compound; space group; theory; remark; result
Ti4Si; P-1; r2SCAN meta-GGA; -; "cell volume V 164.0 Å³; number of atoms in the cell 10"
Li2PtAl; F-43m; r2SCAN meta-GGA; -; volume of the unit cell (Z = 4) 217.3 Å³
monoclinic CsLi2(OH)3; P21/m; r2SCAN meta-GGA; -; "unit cell volume 204.1 Å³; number of atoms in the cell 18; volume per atom 11.34 Å³"
orthorhombic CaAu2GeS4; I222; DFT-LDA; doubtful: it relaxed to a cell whose proportions differ from the given one's by over 8%; cell volume (16 atoms) 336.9 Å³